Crystal, Symmetry, Theory, D(E) averaged from about 0.4 eV below to about 0.4 eV above E_F [states/eV per atom]
AlTe, C2/m, r²SCAN+rVV10, 0.403